{"compound": "La2PdAl2", "space_group": "C2/m", "method": "HSE06", "DOS near E_F (about ±0.4 eV) [states/eV per atom]": 0.624}
{"compound": "Sc4Co3RuC8", "space_group": "I-42m", "method": "r²SCAN", "DOS near E_F (about ±0.4 eV) [states/eV per atom]": 0.353, "formation energy referenced to the P4/nmm phases of ScRuC₂ and ScCoC₂ [meV per atom]": 5.226}
{"compound": "PtBr3", "space_group": "P321", "method": "mBEEF", "DOS near E_F (about ±0.4 eV) [states/eV per atom]": 0.442}
{"compound": "IrCo₂Cu₂Al₅", "space_group": "#12", "system": "substitutional Si on the Al site (next to 3 Al, 3 Co, 3 Cu and 2 Ir), 1 out of 15", "method": "SG4", "DOS near E_F (about ±0.4 eV) [states/eV per atom]": 0.447}
{"compound": "IrPt₇", "space_group": "#225", "method": "rMS-RPBEl", "DOS near E_F (about ±0.4 eV) [states/eV per atom]": 1.473}
{"compound": "Ba₄LaRu₃O₁₂", "space_group": "#166", "method": "r²SCAN", "remark": "not the ground state", "DOS near E_F (about ±0.4 eV) [states/eV per atom]": 0.256, "spin polarization near E_F [%]": -89.98, "maximum local spin moment [μ_B]": 1.162}
{"compound": "Ca₂Ni₃CuSiGe", "space_group": "#156", "system": "superlattice with 2/2 periodicity", "method": "v2-sregTM", "DOS near E_F (about ±0.4 eV) [states/eV per atom]": 0.519}
{"compound": "Nb₃SnS₅Se₃", "space_group": "#156", "system": "under an applied pressure of 0.5 GPa", "method": "rev-vdW-DF2", "DOS near E_F (about ±0.4 eV) [states/eV per atom]": 0.508}
{"compound": "RhAg₃Zn₄", "space_group": "#123", "system": "neutral Zn vacancy (next to 8 Ag and 6 Zn), calculated in a cell of 32 atoms", "method": "mBEEF", "DOS near E_F (about ±0.4 eV) [states/eV per atom]": 0.256}
{"compound": "Zr₄LiAg", "space_group": "#123", "method": "r²SCAN", "DOS near E_F (about ±0.4 eV) [states/eV per atom]": 0.764, "maximum zone-centre vibrational frequency of the computational cell [cm⁻¹]": 375.2}
{"compound": "Sn2CdTe3", "space_group": "C2/c", "method": "vdW-DF-cx", "DOS near E_F (about ±0.4 eV) [states/eV per atom]": 0.179}
{"compound": "RhSi₂", "space_group": "#140", "method": "r²SCAN", "DOS near E_F (about ±0.4 eV) [states/eV per atom]": 0.293, "maximum zone-centre vibrational frequency of the computational cell [cm⁻¹]": 438.8}
{"compound": "AgAl", "space_group": "C2/m", "system": "neutral Al-on-Ag antisite (next to 8 Ag and 4 Al), 24-atom cell", "method": "r²SCAN", "DOS near E_F (about ±0.4 eV) [states/eV per atom]": 0.262}
{"compound": "Pt₅CdP", "space_group": "#123", "system": "substitutional Ga on the Cd site, 1 out of 4", "method": "HSE06", "DOS near E_F (about ±0.4 eV) [states/eV per atom]": 0.261}
{"compound": "Ti2CrCo", "space_group": "P4/mmm", "method": "WC", "DOS near E_F (about ±0.4 eV) [states/eV per atom]": 0.967}
{"compound": "Nb3Mo3Al2C4", "space_group": "P3m1", "method": "PBEsol", "DOS near E_F (about ±0.4 eV) [states/eV per atom]": 0.562, "Hill-averaged shear modulus G_H [GPa]": 124.7, "VRH Young's modulus [GPa]": 315.1, "single-crystal elastic constant C11 [GPa]": 373.8, "single-crystal elastic constant C12 [GPa]": 153.9, "single-crystal elastic constant C13 [GPa]": 143.9}
{"compound": "HfZr₃Co₄Pt₄In₄", "space_group": "#215", "system": "parallel spin alignment", "method": "PBEsol", "DOS near E_F (about ±0.4 eV) [states/eV per atom]": 0.686, "spin polarization near E_F [%]": -19.43, "maximum local spin moment [μ_B]": 1.180}
{"compound": "CaRh₃Sn₂", "space_group": "#183", "system": "substitutional La on the Ca site, 1 out of 6", "method": "PBEsol", "DOS near E_F (about ±0.4 eV) [states/eV per atom]": 0.498}
{"compound": "WAl₁₂", "space_group": "#204", "method": "LDA", "DOS near E_F (about ±0.4 eV) [states/eV per atom]": 0.330}
{"compound": "Pd₂Si", "space_group": "#157", "method": "HISS", "DOS near E_F (about ±0.4 eV) [states/eV per atom]": 0.165}
{"compound": "TaNb2Mo8", "space_group": "C2/m", "method": "LDA", "DOS near E_F (about ±0.4 eV) [states/eV per atom]": 0.536}
{"compound": "Zr₆C", "space_group": "#162", "method": "PBEsol", "DOS near E_F (about ±0.4 eV) [states/eV per atom]": 1.032, "Hill-averaged shear modulus G_H [GPa]": 47.85, "VRH Young's modulus [GPa]": 124.9, "single-crystal elastic constant C11 [GPa]": 177.9, "single-crystal elastic constant C12 [GPa]": 69.62, "single-crystal elastic constant C13 [GPa]": 73.48}
{"compound": "TiVCr2N4", "space_group": "P2/m", "method": "r²SCAN", "remark": "doubtful", "DOS near E_F (about ±0.4 eV) [states/eV per atom]": 0.419, "relative energy E_rel (reference: Pmmm ordering) [meV per atom]": -3.667}
{"compound": "AgCu5P", "space_group": "P4/mmm", "system": "O substituting for P, 1 in 4", "method": "r2SCAN+D3(BJ)-ATM", "DOS near E_F (about ±0.4 eV) [states/eV per atom]": 0.329}